optB86b-vdW predicts that TlInF6 (R-3, #148) has a cell volume V (hexagonal axes, 24 atoms) of 358.6 Å³.

r2SCAN gives magnesite (magnesium carbonate) (R-3c, #167) a unit cell volume (hexagonal axes) of 278.4 Å³ and a number of formula units Z of 6.

PBEsol predicts that MgAl2GeO6 (R3, #146) has a unit-cell volume (hexagonal axes, 30 atoms) of 273.2 Å³.

r2SCAN gives Co3V2O8 (P-1) a volume of the unit cell of 157.4 Å³ and a number of atoms in the cell of 13.

Stillinger-Weber (force field) predicts that Cd2Zn2S3Te (R3m, #160) has a cell volume V (hexagonal axes) of 577.1 Å³ and a number of formula units Z of 3.

PBE+D3(BJ) predicts that WMoS4 (Pmma, #51) has a volume of the unit cell of 208.2 Å³, a number of formula units Z of 2 and a volume per atom of 17.35 Å³.

LDA gives Hf2Ti2NbN5 (R3m, #160) a unit cell volume (hexagonal axes, Z = 3) of 306.6 Å³.

SCAN gives cubic lanthanum aluminate a unit-cell volume (5 atoms) of 54.48 Å³.

SevenNet-0 (machine-learned potential) gives Al2SnO5 (Cmcm) a unit cell volume (Z = 4) of 362.6 Å³.

SOGGA predicts that CaMgYZn (P4mm) has a volume of the unit cell (Z = 1) of 101.7 Å³.

r²SCAN+U predicts that K3Cr(CO3)(PO4) (P21/m) has a conventional cell volume of 368.7 Å³ and a number of atoms in the cell of 26.

SevenNet-l3i5 (machine-learned potential) predicts that Co3Pd5Ni2 (P3m1, #156) has a unit cell volume of 134.0 Å³ and a number of atoms in the cell of 10.